- MnPt (P4/mmm): OFR2 (remark: in its own antiferromagnetic order) net magnetic moment μ 0.00 μB/atom
- CrO(SO4) (Pnma): r2SCAN+U net magnetic moment μ 0.00 μB/atom
- Mn2Hg2STe3 (No. 47): DFT-LDA net magnetic moment μ 1.19 μB/atom
- hexagonal tantalum disilicide: AM05 net magnetic moment μ 0.00 μB/atom
- MnYKS3 (No. 63): r2SCAN+rVV10 net magnetic moment μ 0.00 μB/atom
- NH4MnAs3S6 (No. 146): r2SCAN meta-GGA net magnetic moment μ 0.00 μB/atom
- Co3Al (No. 221), spins parallel: r2SCAN+SOC net magnetic moment μ 1.07 μB/atom
- CaNa2TeBr2 (No. 72): r2SCAN meta-GGA net magnetic moment μ 0.00 μB/atom
- MnH2Br4 (No. 2): r2SCAN+U+rVV10 net magnetic moment μ 0.00 μB/atom
- USrBr6 (No. 15): r2SCAN+rVV10 net magnetic moment μ 0.25 μB/atom
- ziesite (copper(II) pyrovanadate): r2SCAN+U net magnetic moment μ 0.00 μB/atom
- Ge5OSe4 (No. 11): r2SCAN+rVV10 net magnetic moment μ 0.00 μB/atom
- VNi5Ir6 (Immm): r2SCAN meta-GGA net magnetic moment μ 0.13 μB/atom
- Fe2YGeP (No. 107): r2SCAN meta-GGA net magnetic moment μ 0.99 μB/atom
- CaNi2Sn2O7 (I4/mmm): HSE06 hybrid DFT (remark: not the ground state) net magnetic moment μ 0.33 μB/atom
- Bi3Ba (No. 12): r2SCAN+rVV10 net magnetic moment μ 0.00 μB/atom